Computed values

Calculations on Sc3Ni7Zn2 (R-3m) with r2SCAN yield a formation energy of -0.4 eV per atom. With MACE-MPA-0 (machine-learned potential), we obtain for BeZrIrAl (F-43m) a formation energy of -0.6 eV per atom. With r2SCAN+rVV10, we obtain for Ba<sub>5</sub>P<sub>4</sub> (Pnma) a formation energy of -1.3 eV per atom. With r2SCAN+rVV10, we obtain for CsLi<sub>2</sub>PuBr<sub>6</sub> (R3) a formation energy of -1.8 eV per atom. With r2SCAN, we obtain for Ba<sub>2</sub>PdAu<sub>6</sub>Si (R-3m) a formation energy of -0.6 eV per atom. Calculations on Li2B4O7 (I41cd) with r2SCAN yield a formation energy of -2.6 eV per atom. Experiment gives it a formation enthalpy of -804 kcal/mol (298 K). With r2SCAN, we obtain for HfCuGa (P6<sub>3</sub>mc) a formation energy of -0.5 eV per atom. Calculations on Ca<sub>3</sub>Au<sub>9</sub>In<sub>2</sub> (Immm) with r2SCAN yield a formation energy of -0.6 eV per atom.